formula  symmetry  system  experiment  functional  remark  result
monoclinic ordered Sr0.75Ca0.25HfO3  Pm  V_{Hf} defect, 2c site at fractional coordinates (0.49, 0.25, 0.97), growth optimized for forming this defect  -  r2SCAN with HSE06 band edges  -  ΔE_f(q = -2) with the Fermi energy at the VBM 11.33 eV; ΔE_f(q = -4) with the Fermi energy at the VBM 14.33 eV
a-Sn0.7Hf0.3O2/GaN  -  -  -  r2SCAN  a learned potential made the glass  insulator density 6.732 g/cm³; optical permittivity of the dielectric 3.863
tetragonal BaSiClF5  I4mm  -  -  HSE06  -  calculated band gap E_g 6.85 eV
cubic Y12Co6Si  Im-3  -  -  r2SCAN  -  magnetic ordering (Curie) temperature 193 K; magnetic transition temperature from mean-field theory (MFT) 345 K; T_CW 345 K
triclinic Rb2Na4P6O18·6H2O  P-1  -  -  r2SCAN  -  elastic stiffness C11 43.7 GPa; elastic stiffness C12 19.6 GPa; elastic stiffness C13 18.4 GPa; elastic stiffness C22 33.6 GPa; elastic stiffness C23 18.9 GPa; elastic stiffness C33 56.7 GPa
monoclinic RbSbBr6  C2/c  -  -  r2SCAN+rVV10  -  energy above the hull (EAH) 0.0 meV per atom; E_coh per atom 2.47 eV per atom; density 4.42 g/cm³; formation energy with SOC -0.903 eV per atom
tetragonal magnesium selenide  P42/mnm  -  MgSe (zinc blende, F-43m): band gap 4.05 eV (300 K)  optB88-vdW  -  calculated direct band gap 2.545 eV
orthorhombic MgGa3  Pmm2  -  -  r2SCAN  -  reflectivity for light of wavelength 450 nm 89 %; reflectivity for light of wavelength 550 nm 87 %; reflectivity for light of wavelength 633 nm 88 %; reflectivity for light of wavelength 650 nm 88 %
tetragonal MgZrPd2Bi2  I-42d  T/K = 600  -  r2SCAN  -  cubic anharmonicity of the forces at classical thermal amplitudes as a percentage of the harmonic term 24; four-phonon percentage of the total scattering rate of heat-carrying phonons 11; coherence contribution to lattice thermal conductivity in percent 6
monoclinic Ba2AgIn2  C2/m  -  -  r2SCAN  -  Ba 5d partial density of states at the Fermi level per eV per Ba atom 0.61; Ag 4d partial density of states at the Fermi level per eV per Ag atom 0.031; In 5s partial density of states at the Fermi level per eV per In atom 0.033; In 5p partial density of states at the Fermi level per eV per In atom 0.61
cubic Cr3Ga  Pm-3n  double counting: fixed, bands: pbesol, kelvin: 600  -  PBEsol+DMFT at 600 K with a fixed double counting  -  proportion of states on the magnetic ions at the poorer edge of the DMFT band gap, defined as 0 if the gap is absent or set by a broad band 0.00 %
R-3m RbLuS2(10-11) on Fd-3m Si(100), fit 2  -  -  -  r2SCAN+rVV10  -  work of separation (WoS) 0.865 J m-2; shortest interatomic distance across the interface 2.22 Å; interface dipole (ID) -2.14 eV
monoclinic Fe2TaTe3  P21/m  -  -  r2SCAN+rVV10  -  V/N 23.9 Å^3/atom
orthorhombic MoMnB3  Cmcm  -  -  r2SCAN + spin-orbit coupling  -  magnetocrystalline anisotropy coefficient 0.61 MJ/m³; E_MCA 0.16 meV per magnetic atom; μ₀H_a 2.8 T; magnetic hardness parameter √(K/(μ₀M_s²)) 1.58; upper bound on (BH)_max 61 kJ/m³; magnetization due to electron spin 0.55 T
In4AlAs3Sb2  Cm  -  -  PET-MAD-S 1.6 (machine-learned potential)  without LO-TO splitting  ω_max(Γ) 334 1/cm
BaC2S2O6F6  C2/c  holes  -  r2SCAN + spin-orbit coupling  The holes are so heavy that they may hop rather than move in bands, which the calculation assumes  thermoelectric power (TEP) at 300 K with doping of 1e+18 per cubic centimetre 767 uV/K; thermoelectric power (TEP) at 300 K with doping of 1e+19 per cubic centimetre 568 uV/K; thermoelectric power (TEP) at 300 K with doping of 1e+20 per cubic centimetre 370 uV/K; thermoelectric power (TEP) at 300 K with doping of 1e+21 per cubic centimetre 170 uV/K
tetragonal Sc4Pd3Ag  P4/mmm  -  -  r2SCAN  -  imaginary part of the dielectric constant due to interband transitions at 0.5 eV 16; imaginary part of the dielectric constant due to interband transitions at 0.75 eV 8.5; imaginary part of the dielectric constant due to interband transitions at 1 eV 12; imaginary part of the dielectric constant due to interband transitions at 1.25 eV 8.8; imaginary part of the dielectric constant due to interband transitions at 1.5 eV 6.8; imaginary part of the dielectric constant due to interband transitions at 2 eV 4.9
orthorhombic ordered CsSnBr2Cl0.5I0.5  Amm2  -  -  HSE06  -  density 3.984 g/cm³; mean nearest-neighbour distance 3.026 Å; lattice constant a 5.910 Å; b 11.79 Å; cell parameter along the c axis 11.79 Å; average nearest-neighbor distance for chlorine atoms 2.793 Å
monoclinic ZnIn2Se2S2  C2  T/K = 300  -  r2SCAN+rVV10  -  median heat-carrier MFP 94 nm; median group velocity v_g of the heat carriers 2.0 km/s; median phonon scattering time for heat-carrying modes 40 ps
orthorhombic Ba2MnInSe5  Cmc21  -  -  r2SCAN+rVV10  -  indium 5p occupation number per atom 1.6; selenium 4p occupation number per atom 5.0; Se 4p-band center vs. E_F (occupied states) -1.89 eV
Ga(NO2)(NO3)4  I-4  -  -  r2SCAN+rVV10  -  gallium 4s occupation number per atom 0.6; barycentre of the filled part of the Ga 4s band referenced to the valence band edge E_v -7.62 eV; gallium 4p occupation number per atom 0.9; barycentre of the filled part of the Ga 4p band referenced to the valence band edge E_v -6.35 eV; nitrogen 2p occupation number per atom 1.9; barycentre of the filled part of the N 2p band referenced to the valence band edge E_v -8.29 eV
tetragonal HgHf2Ti  P4/mmm  in the MgHf2Ti lattice  -  HSE06  -  lowest q = 0 optical phonon frequency ν_opt (minus sign if imaginary) 53.32 1/cm
Sc4Pd3Cu  P4/mmm  (001) surface, ending in Cu over Sc  -  r2SCAN  -  work function Φ 4.34 eV
hexagonal TaFeAs  P-62m  -  -  PBEsol  -  lowest q = 0 optical phonon frequency ν_opt (minus sign if imaginary) 87.59 1/cm
orthorhombic ordered Ta1.5Nb2.5Au  Amm2  at p = 4 GPa  -  optB86b-vdW  -  mean density of states in a window of roughly ±0.2 eV centred on E_F 0.909 states/eV per atom
tetragonal Ti3Mn  P4/mmm  -  -  r2SCAN  -  elastic stiffness C11 273 GPa; elastic stiffness C12 71.3 GPa; elastic stiffness C13 88.5 GPa; elastic stiffness C33 167 GPa; elastic stiffness C44 36.6 GPa; elastic stiffness C66 32.6 GPa
YGeSbO5  Pbca  -  -  HSE06  -  calculated minimum direct energy gap 4.50 eV; calculated band-gap energy (incl. SOC) 4.46 eV; calculated direct band gap with SOC 4.48 eV
rhombohedral Y2Rh2Cu15  R-3m  -  -  r2SCAN  -  ⟨q_Bader⟩(Y) 1.77 e; ⟨q_Bader⟩(Rh) -0.50 e; ⟨q_Bader⟩(Cu) -0.17 e
LiAuH2  R-3m  +1.5% uniaxial strain along [0001]  -  HSE06  -  calculated direct band gap 1.088 eV
monoclinic SrSiN2  P21/c  Si_{N} defect, Wyckoff 4e, x = 0.28, y = 0.73, z = 0.12  -  r2SCAN with HSE06 band edges  further charges may be stable  full width at half maximum of the emission band at 300 K for electron capture at charge 0 0.53 eV
NiPd5Te  P4/mmm  double counting: fixed, bands: r2scan, kelvin: 600  -  r2SCAN+DMFT at 600 K with a fixed double counting  -  proportion of states on the magnetic ions at the poorer edge of the DMFT band gap, defined as 0 if the gap is absent or set by a broad band 0.00 %
marcasite-type ruthenium dinitride  -  -  -  PBEsol  -  ΔH_f 0.17 eV per atom